Compound, Case, Theory, Remark, Highest stable charge [e], Lowest stable charge [e]
2H-AlN, N_i–Hf_Al center, HSE06 hybrid DFT, shallow levels aren't counted, 2, -2
bromellite (BeO), V_Be defect, HSE06 hybrid DFT, shallow levels aren't counted, 1, -2